First-principles data

Within HISS, the SrMgAg5 (100) surface (I-4m2) (film 3.6 angstroms in thickness) is found to have a calculated energy gap of 0.0 eV.

Al-Si-O-N glass (cation ratio Al:Si = 65:35, N/(N+O) = 0.25) was studied in r²SCAN+rVV10 (remark: a learned potential made the glass), where its dens. equals 2.97 g/cm³.

Within HSE06+D3, GaSBr (P3m1) is found to have a formation energy from the elements of -0.9 eV/atom.

PaPt3 (P63/mmc) was studied in r2SCAN, where its wavelength of the reflectance dip equals 550 nm and its reflectance at the local minimum of the reflection spectrum equals 44 %.